{"compound": "RhCa₅", "space_group": "C2/m, No. 12", "method": "r2SCAN", "distance to the convex hull [meV per atom]": 89, "E_coh per atom [eV per atom]": 2.77, "volumetric mass density [g cm⁻³]": 2.43}
{"compound": "MnBi₃O₆", "space_group": "Cmc2₁, No. 36", "method": "r2SCAN+U", "average QTAIM charge of Bi [e]": 1.92, "average QTAIM charge of Mn [e]": 1.76, "average QTAIM charge of O [e]": -1.25}
{"compound": "KTbS2", "space_group": "R-3m", "system": "interstitial Tb, in the growth that favours it most", "method": "r2SCAN+rVV10 with HSE06 band edges", "formation energy in the 0 charge state with the Fermi level at the valence band maximum [eV]": 4.09, "formation energy in the -1 charge state with the Fermi level at the valence band maximum [eV]": 7.64}
{"compound": "Ba2Ag4InSn3", "space_group": "C222", "system": "Ge substituting for Sn (5-fold site), 1 in 9", "method": "LDA", "electronic DOS in a window of about ±0.4 eV centered on the Fermi energy [states/eV per atom]": 0.505}
{"compound": "ordered Li₆Mg₀.₂₅Zn₁.₇₅P", "space_group": "P3m1, No. 156", "system": "(10-10) slab", "method": "r2SCAN", "remark": "perhaps lowered by a distortion", "surface formation energy [J m⁻²]": 0.68}
{"compound": "Ir₆RhTi₅", "space_group": "Immm, No. 71", "method": "r2SCAN", "plasma energy ħω_p [eV]": 2.69, "root mean square (RMS) electron velocity on the Fermi surface [×10⁵ m/s]": 2.93, "product of resistivity and mean free path [×10⁻¹⁶ Ω m²]": 23.2, "smallest principal plasma frequency [eV]": 2.13, "highest plasma frequency ωp in any direction [eV]": 3.12, "product of resistivity and electron mean free path along the most favourable axis [×10⁻¹⁶ Ω m²]": 17.2}
{"compound": "TiPtTe4", "space_group": "P-3m1", "system": "neutral Te vacancy (next to 3 Pt), 24-atom cell, from the pure elements", "method": "HSE06+D3(BJ)", "remark": "doubtful: it includes the strain energy of another functional's geometry", "E_f [eV]": 2.44}
{"compound": "CaB2O4", "space_group": "P21/c", "method": "r2SCAN", "volumetric mass density [g cm⁻³]": 3.33, "decomposition energy (negative if stable) [meV per atom]": 33, "E_coh per atom [eV per atom]": 6.56, "experiment": "CaB2O4 (calciborite, Pccn): density = 2.88 g/cm³ (measured specific gravity)"}
{"compound": "BiAsS₃", "space_group": "Pnma, No. 62", "method": "r2SCAN+rVV10 shifted to the HSE06 gap", "RI at 589 nm (along a)": 4.19, "index of refraction for b-polarized light (589 nm)": 4.96, "RI at 589 nm (along c)": 4.26}
{"compound": "Be₂NaAsH₂", "space_group": "P2₁/m, No. 11", "method": "HSE06", "calculated bandgap [eV]": 3.42}
{"compound": "WV", "space_group": "P2₁/m, No. 11", "method": "r2SCAN", "DOS at EF with SOC [per eV per atom]": 0.92, "binding energy per atom relative to free atoms (SOC included) [eV per atom]": 6.18}
{"compound": "HfPuBa₂N₄", "space_group": "P4mm, No. 99", "method": "r2SCAN shifted to the HSE06 gap", "refractive index n (λ → ∞)": 2.69, "high-frequency dielectric constant": 7.26, "refractive index at a wavelength of 589 nm": 2.16, "long-wavelength refractive-index anisotropy": 0.135, "Δn(589 nm)": 1.137, "energy at which direct absorption first reaches 1 per micrometre [eV]": 1.57}
{"compound": "β-Tl₂TeO₃", "system": "point defect V_O, 4e (0.41, 0.7, 0.3)", "method": "r2SCAN+rVV10 with HSE06 band edges", "remark": "further charges may be stable", "E_ZPL (hole capture, initial charge +1) [eV]": 1.83, "structural relaxation energy after a defect of charge +1 captures a hole [eV]": 1.91}
{"compound": "ordered SiSe₁.₅S₀.₅", "space_group": "Cm, No. 8", "system": "point defect Se_S, Δμ at the growth limit of lowest defect ΔHf", "method": "r2SCAN+rVV10 with HSE06 band edges", "formation energy in the 0 charge state with the Fermi level at the valence band maximum [eV]": -0.02}
{"compound": "palmierite-type V₂Sr₃O₈", "method": "r2SCAN", "electron effective mass for density of states calculations [m0]": 5.1, "Nc at room temperature [per cm³]": 2.9e+20, "E_CB2 − E_CB1 [eV]": 0.23, "mh [m0]": 2.9, "density of states effective mass of holes [m0]": 8.8, "effective density of states in the valence band at room temperature [per cm³]": 6.6e+20}
{"compound": "ZrTe₅", "space_group": "Cmcm, No. 63", "method": "HSE06 + SOC", "σ/τ at zero doping and T = 300 K [×10¹⁸ per Ω m s]": 0.68, "σ/τ at zero doping and T = 600 K [×10¹⁸ per Ω m s]": 4.3, "σ/τ at zero doping and T = 900 K [×10¹⁸ per Ω m s]": 12}